[r²SCAN+rVV10] ZrH2Cl6 [C2/c]: volume = 23.2 Å^3/atom
[r²SCAN+U] NiCs₅O₄ [Pbca] (remark: the magnetic order is undecided): net spin moment = 0.30 μB per atom
[r²SCAN] AlAu₃Mg₂Gd₃ [Amm2]: D(EF) = 0.63 per eV per atom
[HSE] alpha-NaVO₅P: calculated lowest direct bandgap = 2.98 eV
[HSE] anatase TiO2 [I41/amd], vacancy of O next to interstitial H: M_tot (q = +3) = 0 Bohr magnetons
[r²SCAN] amorphous SiO₂–HfO₂ dielectric stack incorporating a layer of Sr–Y–O with cation fractions of 75% Sr and 25% Y (remark: a learned potential made the glass): additional thickness = 2.50 Å, energy per cation relative to the crystalline oxide = -0.836 eV
[r²SCAN + spin-orbit coupling] SnInSe₃ [P1̄] (remark: The undoped crystal's own electrons and holes change the coefficient by 10 μV/K or more up to 10²¹ per cm³ at 300 K, up to 10²¹ at 600 K and up to 10²¹ at 900 K, and the second set's often at heavier doping and lower temperature too. Those values, of which some even have their sign reversed, hang on the overlap, and on giving electrons and holes the same relaxation time. r2SCAN can close a real gap. HSE06 gives these bands no gap): intrinsic thermopower at 300 K = 0 uV/K, intrinsic thermopower at 600 K = 1 uV/K, intrinsic thermopower at 900 K = 1 uV/K
[r²SCAN+rVV10] hexagonal Hf(101̄0)/tetragonal Hf₅Te₄(110) stack, lattice match 2: work of separation per unit area = 2.01 J/m^2, minimum interfacial distance = 2.77 Å, contact potential difference Φ(Hf) − Φ(Hf₅Te₄) = 0.454 eV
[PBEsol+DMFT at 600 K with a fixed double counting] YScTi2Fe6Al2 [Pm], double counting: fixed, bands: pbesol, kelvin: 600: magnetic-ion character at the poorer band edge in DMFT, set to 0 if gapless or if a wide band determines the gap = 0.00 %
[r²SCAN] GaInMg₂Sc₂ [P6̄m2]: free-carrier plasma energy without interband screening = 3.43 eV, minimum unscreened ħω_p over polarizations = 3.32 eV, lowest-energy plasmon = 12.89 eV, LSPR quality factor −ε′/ε″ (λ = 633 nm) = 0.20, fraction of incident sunlight absorbed by an opaque specimen = 46 %, light transmittance τv of a 10 nm layer = 35 %
[r²SCAN+U] Co₃LaO₆ [C2/m]: La 5d PDOS per atom integrated over occupied states = 1.0, centre of gravity of the occupied La 5d states with respect to the top of the valence band = -3.79 eV, La 4f PDOS per atom integrated over occupied states = 0.2, centre of gravity of the occupied La 4f states with respect to the top of the valence band = -2.39 eV, Co 3d PDOS per atom integrated over occupied states = 7.2, centre of gravity of the occupied Co 3d states with respect to the top of the valence band = -2.00 eV
[r²SCAN] Ni2In-type CaF₂ [P6₃/mmc]: F 2p PDOS per atom integrated over occupied states = 5.8, centre of gravity of the occupied F 2p states with respect to the top of the valence band = -1.77 eV
[r²SCAN] Fe₂LaSiN [Cmcm]: La-site Vzz = 5.20 ×10²¹ V/m², EFG asymmetry parameter η at the La site = 0.96, La quadrupolar coupling constant CQ (absolute value) = 25.9 MHz, highest zero-field quadrupole resonance frequency of the La nuclei = 5.00 MHz, Fe-site Vzz = -2.03 ×10²¹ V/m²
[HSE] Ca₇H₁₂Br₂ [P6̄]: calculated energy gap = 4.66 eV
[r²SCAN+U] Ba4NiFe3O12 [R-3m]: Ba 5d partial density of states at the Fermi level per eV per Ba atom = 0.013, Ni 3d partial density of states at the Fermi level per eV per Ni atom = 0.019, Fe 3d partial density of states at the Fermi level per eV per Fe atom = 0.20, O 2p partial density of states at the Fermi level per eV per O atom = 0.16
[r²SCAN] ordered Ga₀.₂Al₀.₈N [P2₁]: ρ = 3.88 g/cm³, E_hull (compound itself excluded from the hull) = 2 meV/atom, cohesion energy = 5.55 eV/atom